DFT-r2SCAN predicts that a (101)-oriented ordered Hf0.5Ti0.5PdCuIn surface (P-4m2, #115) (terminated by half a layer of Cu over 2 In) has an electron work function of 4.0 eV.
r2SCAN+D3(BJ) gives C4H9NO4Se (Pc, #7) ((001) plane strained biaxially by +1.6%) a first-shell H bond distance (max.) of 1.092 Å and an ε⊥ (normal to the (001) plane) of -1.614 %.
DFT-r2SCAN gives GaGePt2Y (P4/nmm, #129) an average volume per atom of 18 Å^3/atom.
r2SCAN+U+rVV10 shifted to the HSE06 gap predicts that Br4CoCsNa (P21/m, #11) has a long-wavelength limit of the optical refractive index n∞ of 1.73, a high-frequency dielectric constant ε∞ of 3.01, an index of refraction at 589 nm of 1.77, a static electronic birefringence of 0.016, a Δn at 589 nm of 0.016 and a Vd of 31.
r2SCAN+U predicts that CuF6Hf (C2/m, #12) has a Hf quadrupolar coupling constant CQ (absolute value) of 1038 MHz and a highest nuclear quadrupole resonance frequency of hafnium of 221 MHz.
DFT-r2SCAN predicts that Ni4RhCu4 (I4/mmm) has an ε2 at 3 eV excluding the intraband (Drude) term of 11 and an ε2 at 5 eV excluding the intraband (Drude) term of 5.2.
PET-MAD-S 1.6+D3(BJ) (machine-learned potential) predicts that ordered Mg0.125Hg0.875S0.125Se0.875 (P3m1, #156) has an average volume per atom of 28 Å^3/atom.
DFT-r2SCAN gives Na2HgSiSe4 (I-42m) a min. optical phonon freq. at Γ (imag. as negative) of 29.43 cm-1.
r2SCAN+rVV10 gives a (101)-oriented Ba10Bi4O3 surface (I4/mmm, #139) (terminated by half a layer of BaO over Ba and Bi) an electron work function of 2.1 eV.
r2SCAN+rVV10 predicts that Sr2ZnBiSb (Cmc21) has an upper limit of the phonon spectrum of 170 cm-1, a highest zone-centre LO frequency of 169 cm-1, a phonon band centre of 101 cm-1, a ΘD from the first moment of the phonon DOS of 193 K, a maximum phonon gap of 0 cm-1 and a zero-point energy correction of 18.7 meV per atom.
r2SCAN+rVV10 gives Br3ClOs (Cc, #9) a magnetization M of 0.0 μB per atom.
DFT-r2SCAN gives a (100)-oriented B10NiTh2 surface (Pbam, #55) (terminated by half a layer of ThB2 over B and, on the other side, terminated by half a layer of ThB2 over ThB2) an average surface energy of 2.42 J m-2 and an average tensile surface stress (τ11 + τ22)/2 of 1.3 N/m.
DFT-r2SCAN predicts that Mo3N2 (R-3c) has a ΔHf of -0.3 eV atom⁻¹.
PET-OMat-S (machine-learned potential) predicts that Fe2NiW (P4/mmm, #123) (at 2.5 GPa) has a min. optical phonon freq. at Γ (imag. as negative) of 150.7 cm-1.
HSE06+D3 predicts that BHSe (Pnnm, #58) has an average volume per atom of 13 Å^3/atom.
DFT-r2SCAN predicts that Cu4LaY5 (P4/mmm, #123) has an incompressibility of 57 GPa.
DFT-r2SCAN predicts that CeH4Tc (Ama2, #40) has an electron band mass of 0.76 m0.
SevenNet-0 (machine-learned potential) gives Ba2CuNi (R3m, #160) (remark: without LO-TO splitting) a top zone-centre optical mode of 130 cm-1.
r2SCAN+rVV10 gives CeCs2S3 (Cmcm, #63) an incompressibility of 22 GPa.
DFT-r2SCAN gives HfO5Y2 (P21/c, #14) a VB1–VB2 splitting of 0.00 eV.
r2SCANh gives CaH12IrReY2 (R3m, #160) a magnetization M of 0.0 μB per atom.
r2SCAN+U predicts that CoNi3O4 (R-3m, #166) has a ΔHf of -1.2 eV atom⁻¹.
r2SCAN + SOC predicts that valence-band holes in akimotoite (MgO3Si) has a Seebeck coefficient (1e+18 cm⁻³ doping, 900 K) of 908 uV/K, a Seebeck coefficient (1e+19 cm⁻³ doping, 900 K) of 710 uV/K, a Seebeck coefficient (1e+20 cm⁻³ doping, 900 K) of 512 uV/K and a Seebeck coefficient (1e+21 cm⁻³ doping, 900 K) of 314 uV/K.
r2SCAN+U gives O10P3V2 (P21/m, #11) a shortest P–O distance of 1.49 Å and a shortest V–O distance of 1.98 Å.